Simulation summary

When AlZnAgSc (space group F-43m) is calculated with rSCAN, the volume per atom is 16.9 Å³/atom. When CaCdH2O2F2 (space group Pm) is calculated with r²SCAN+D3(BJ), the maximum zone-centre vibrational frequency of the computational cell is 3600 cm⁻¹ and the CaHOF–CdHOF mixing energy (Pmn21 endmembers as reference) is 0.053 meV/atom. When Ba2CuB2O6 (space group C2/m) is calculated with DFT-r2SCAN, the max. phonon frequency is 1371 cm⁻¹, the frequency of the uppermost LO branch as q → 0 is 1371 cm⁻¹, the arithmetic mean of the phonon frequencies is 447 cm⁻¹, the Debye temperature from the mean phonon frequency is 857 K, the widest phononic band gap is 212 cm⁻¹ and the zero-point energy (ZPE) is 83.1 meV/atom. We ran HSEsol on Pb2TeBr2 (space group P-3m1) and found that its enthalpy of formation is -0.74 eV atom⁻¹. When cubic ZrOS(110) grown on cubic Si(110) is calculated with r²SCAN+rVV10 with HSE06 band edges, the Ev(film) - Ev(substrate) is -2.11 eV and the Ec(film) - Ec(substrate) is 0.258 eV. When TiNb3C2Ge2 (space group P3m1) is calculated with PET-OMat-S (machine-learned potential), the elastic stiffness c44 is 144.8 GPa, the ν_VRH is 0.258, the aggregate compressional wave velocity VP is 6.728 km/s, the vt (polycrystal) is 3.841 km/s and the ΘD (elastic) is 524.0 K. We ran DFT-r2SCAN on GdBa4SbO8 (space group Cmmm) and found that its spin splitting between the valence band edges is 0.30 eV and its E_CBM(opposite spin) − E_CBM is 0.00 eV. When AuCa2N (space group R-3m) is calculated with DFT-r2SCAN, the a is 3.643 Å, the lattice parameter c is 21.17 Å, the mass per unit volume is 5.960 g/cm³ and the mean distance to the closest neighbouring atom is 2.608 Å. When VLiSi2O6 (space group P21/c) is calculated with r²SCAN+U, the ΔE_hull is 0.0 meV/atom and the mass per unit volume is 3.38 g/cm³. When AuPd3La2P4 (space group P-4m2) is calculated with DFT-r2SCAN, the average Bader volume of La is 20.7 Å³, the average Bader volume of Pd is 17.4 Å³, the average Bader volume of Au is 20.3 Å³ and the average Bader volume of P is 17.7 Å³. We ran DFT-r2SCAN on Na2HPO4·H2O (space group P-1) and found that its ε∞ is 2.27, its ionic contribution to the dielectric constant is 3.40, its index of refraction (n) is 1.51, its birefringence Δn is 0.045, its sub-gap reflectivity R is 0.041 and its electronic polarizability is 7.77 Å³ per formula unit. When In5PtZr (space group P4/mmm) is calculated with PET-MAD-S 1.6 (machine-learned potential), the lowest zone-center optical phonon frequency (negative if imaginary) is 68.30 cm⁻¹. When V3In2Cl8 (space group C2/m) is calculated with r²SCAN+U+rVV10, the electron band mass is 2.50 m₀. When a (110)-oriented surface of Ni5B2 (space group C2/c) (spin-paired calculation) is calculated with DFT-PBEsol, the E_surf is 2.77 J m⁻². When Sc2ZnGa8 (space group P4/mmm) is calculated with DFT-r2SCAN, the mean net atomic charge of Sc from Bader analysis is 1.43 e, the mean net atomic charge of Zn from Bader analysis is -0.06 e and the mean net atomic charge of Ga from Bader analysis is -0.35 e. When vanadium diselenide (space group P42/mnm) is calculated with DFT-PBEsol, the density of states N(E) averaged over approximately EF ± 0.2 eV is 0.860 states/eV per atom, the spin polarisation of the electronic states near the Fermi level is 16.18 % and the maximum site-projected spin moment is 0.239 Bohr magnetons.